DFT results

Compound & Space group & Theory & Stiffness matrix element C$_{11}$ [GPa] & Stiffness matrix element C$_{12}$ [GPa] & Stiffness matrix element C$_{13}$ [GPa] & Stiffness matrix element C$_{33}$ [GPa] & Stiffness matrix element C$_{44}$ [GPa] & Stiffness matrix element C$_{66}$ [GPa] \\
\hline
tetragonal ordered MgTe$_{0.5}$Se$_{0.5}$ & I-42d & r2SCAN+rVV10 & 55.8 & 38.6 & 38.7 & 55.4 & 22.2 & 21.7 \\